Calculated properties

RbNdP4O12 [C2/c]; r²SCAN (remark: 4f levels left out); E_above_hull 0.0 meV per atom; density ρ 3.59 g/cm³
orthorhombic Na3CoH6 [#62]; r²SCAN; E_above_hull 0.0 meV per atom; cohesive energy per atom 2.51 eV atom⁻¹; density ρ 2.11 g/cm³